At the DFT-r2SCAN level, Zr₂FeIn in P4/mmm shows a mean field temperature of 708 K and a Curie Weiss temperature of 708 K.
According to r2SCAN+U, ZnNiF₄ in C2/c has a mean field temperature of 6.4 K and a Curie Weiss temperature of 3.5 K.